{"formula": "hexagonal Al3Rh", "sg": "P63/mmc, hexagonal", "xc": "WC", "DOS near E_F (about ±0.2 eV) [states/eV per atom]": 0.211}
{"formula": "rhombohedral In4NP3", "sg": "R3m, rhombohedral", "case": "+2% biaxial strain in the (0001) plane", "xc": "BEEF-vdW", "remark": "doubtful: the average over energy may be far from the value at the Fermi level itself, and can even change the other way", "DOS near E_F (about ±0.2 eV) [states/eV per atom]": 0.055}
{"formula": "orthorhombic Mo3W5", "sg": "Cmmm, orthorhombic", "xc": "PBEsol", "DOS near E_F (about ±0.2 eV) [states/eV per atom]": 0.481}
{"formula": "cubic InMgY2", "sg": "Fm-3m, cubic", "case": "on the lattice of MgSc2In", "xc": "SCAN", "DOS near E_F (about ±0.2 eV) [states/eV per atom]": 0.606, "average band velocity magnitude at E_F [10⁵ m/s]": 2.917}
{"formula": "TaNbC2", "sg": "P4/nmm", "case": "(100) surface, 4.7 Å film", "xc": "PBEsol", "DOS near E_F (about ±0.2 eV) [states/eV per atom]": 0.685}
{"formula": "trigonal AgInNi2Sb", "sg": "P3m1, trigonal", "xc": "r2SCAN", "DOS near E_F (about ±0.2 eV) [states/eV per atom]": 0.343, "Voigt–Reuss–Hill shear modulus [GPa]": 48.11, "E_Hill [GPa]": 126.7, "C11 [GPa]": 187.6, "C12 [GPa]": 104.9, "C13 [GPa]": 72.19}
{"formula": "NiAs-type SV", "sg": "P63/mmc, hexagonal", "xc": "r2SCAN", "DOS near E_F (about ±0.2 eV) [states/eV per atom]": 0.764, "average band velocity magnitude at E_F [10⁵ m/s]": 3.554}
{"formula": "(1 1 0) tetragonal Co4CuSc5 surface", "sg": "P4/mmm, tetragonal", "case": "8.7 Å film", "xc": "r2SCAN+rVV10", "DOS near E_F (about ±0.2 eV) [states/eV per atom]": 0.833}
{"formula": "rhombohedral AuBaSrZn", "sg": "R3m, rhombohedral", "xc": "HSE06", "DOS near E_F (about ±0.2 eV) [states/eV per atom]": 0.715, "average band velocity magnitude at E_F [10⁵ m/s]": 4.722}
{"formula": "(0 1 0) orthorhombic Mo2PtTi3 surface", "sg": "Cmmm, orthorhombic", "case": "19.9 Å film", "xc": "MS-PBEl", "DOS near E_F (about ±0.2 eV) [states/eV per atom]": 0.975}
{"formula": "Co2AuCu2In", "sg": "P3m1", "case": "at 8 GPa", "xc": "r2SCAN", "DOS near E_F (about ±0.2 eV) [states/eV per atom]": 0.665, "spin polarization P close to the Fermi level [%]": -55.93, "maximum local spin moment [Bohr magnetons]": 1.456}
{"formula": "trigonal CGe4Si", "sg": "P3m1, trigonal", "xc": "r2SCAN+SOC", "DOS near E_F (about ±0.2 eV) [states/eV per atom]": 0.071}
{"formula": "hexagonal HgSnSr", "sg": "P63mc, hexagonal", "xc": "PBEsol", "DOS near E_F (about ±0.2 eV) [states/eV per atom]": 0.138}
{"formula": "monoclinic MoTi4", "sg": "C2/m, monoclinic", "xc": "r2SCAN+SOC", "DOS near E_F (about ±0.2 eV) [states/eV per atom]": 1.303}
{"formula": "(1 0 0) orthorhombic Ga2SnSrZn surface", "sg": "Imm2, orthorhombic", "case": "8.9 Å film", "xc": "HISS", "remark": "doubtful", "DOS near E_F (about ±0.2 eV) [states/eV per atom]": 0.289}
{"formula": "tetragonal RhTa4", "sg": "I4/m, tetragonal", "xc": "BEEF-vdW", "DOS near E_F (about ±0.2 eV) [states/eV per atom]": 0.724}
{"formula": "hexagonal HfNi7", "sg": "P-6m2, hexagonal", "case": "+2.4% shear strain between [1-100] and [0001]", "xc": "PBEsol", "DOS near E_F (about ±0.2 eV) [states/eV per atom]": 1.541, "spin polarization P close to the Fermi level [%]": -42.78, "maximum local spin moment [Bohr magnetons]": 0.322, "total energy per atom referenced to zero strain [meV per atom]": 1.289, "shear component of the stress tensor [GPa]": 1.503}
{"formula": "trigonal Au2CaGa2Sr", "sg": "P-3m1, trigonal", "case": "-1.5% uniaxial strain along [1-100]", "xc": "HSE06", "DOS near E_F (about ±0.2 eV) [states/eV per atom]": 0.444, "total energy per atom referenced to zero strain [meV per atom]": 1.326, "uniaxial stress (+ tensile, − compressive) [GPa]": -1.331}
{"formula": "trigonal NiPt2Ru3", "sg": "P3m1, trigonal", "xc": "r2SCAN", "DOS near E_F (about ±0.2 eV) [states/eV per atom]": 1.207, "Voigt–Reuss–Hill shear modulus [GPa]": 104.8, "E_Hill [GPa]": 280.6, "C11 [GPa]": 458.0, "C12 [GPa]": 212.2, "C13 [GPa]": 200.3}
{"formula": "cubic Mo3Sb", "sg": "Pm-3n, cubic", "case": "+3% biaxial strain in the (001) plane", "xc": "HSE06", "DOS near E_F (about ±0.2 eV) [states/eV per atom]": 0.416}
{"formula": "Hf4AlC2Se", "sg": "P-6m2", "case": "+0.75% biaxial strain in the (0001) plane", "xc": "PBEsol", "DOS near E_F (about ±0.2 eV) [states/eV per atom]": 0.194, "total energy per atom referenced to zero strain [meV per atom]": 1.659, "avg. in-plane stress (+ = tension) [GPa]": 2.445}
{"formula": "monoclinic CoNi4Pt2", "sg": "C2/m, monoclinic", "xc": "HISS", "DOS near E_F (about ±0.2 eV) [states/eV per atom]": 0.293, "spin polarization P close to the Fermi level [%]": -26.82, "maximum local spin moment [Bohr magnetons]": 2.376}
{"formula": "FeCo2Ni", "sg": "P4/mmm", "xc": "PBEsol", "DOS near E_F (about ±0.2 eV) [states/eV per atom]": 0.932, "average band velocity magnitude at E_F [10⁵ m/s]": 3.262, "spin polarization P close to the Fermi level [%]": -55.80, "maximum local spin moment [Bohr magnetons]": 2.601, "magnetocrystalline anisotropy energy (positive for an easy axis) [meV per atom]": 0.016, "magnetocrystalline anisotropy energy per unit volume (positive values favor an easy axis) [MJ/m³]": 0.242}
{"formula": "tetragonal NiSn4", "sg": "I4/mmm, tetragonal", "case": "+2.4% biaxial strain in the (001) plane, other dimensions held", "xc": "PBEsol", "DOS near E_F (about ±0.2 eV) [states/eV per atom]": 0.522, "total energy per atom referenced to zero strain [meV per atom]": 12.92, "avg. in-plane stress (+ = tension) [GPa]": 3.510}
{"formula": "cubic Au2LiSn", "sg": "Fm-3m, cubic", "xc": "r2SCAN", "DOS near E_F (about ±0.2 eV) [states/eV per atom]": 0.274, "direction-averaged Drude plasma frequency [eV]": 7.046, "directionally averaged resistivity–mean free path product [10⁻¹⁶ Ω m²]": 11.30}
{"formula": "tetragonal Ag2AlCuSe4", "sg": "I-4, tetragonal", "xc": "TM", "DOS near E_F (about ±0.2 eV) [states/eV per atom]": 0.780}
{"formula": "orthorhombic BaInPtSn2", "sg": "Imm2, orthorhombic", "case": "+1.6% biaxial strain in the (001) plane, other dimensions held", "xc": "r2SCAN", "DOS near E_F (about ±0.2 eV) [states/eV per atom]": 0.417, "total energy per atom referenced to zero strain [meV per atom]": 5.868, "avg. in-plane stress (+ = tension) [GPa]": 2.065}
{"formula": "orthorhombic Ge3PbSi", "sg": "Imm2, orthorhombic", "case": "on the lattice of SnGe3Si", "xc": "PBEsol", "DOS near E_F (about ±0.2 eV) [states/eV per atom]": 0.094}
{"formula": "monoclinic SeTeZr", "sg": "C2/m, monoclinic", "case": "-1.6% uniaxial strain along [100]", "xc": "BEEF-vdW", "DOS near E_F (about ±0.2 eV) [states/eV per atom]": 0.132}
{"formula": "cubic F6MoTl", "sg": "Fm-3m, cubic", "xc": "PBEsol", "DOS near E_F (about ±0.2 eV) [states/eV per atom]": 1.037, "spin polarization P close to the Fermi level [%]": 100, "maximum local spin moment [Bohr magnetons]": 0.822}
{"formula": "A15 Cr3Ru", "xc": "OFR2", "DOS near E_F (about ±0.2 eV) [states/eV per atom]": 1.375}
{"formula": "trigonal Nb2Ru", "sg": "P-3m1, trigonal", "case": "on the lattice of Hf2Ru", "xc": "LDA", "DOS near E_F (about ±0.2 eV) [states/eV per atom]": 0.566}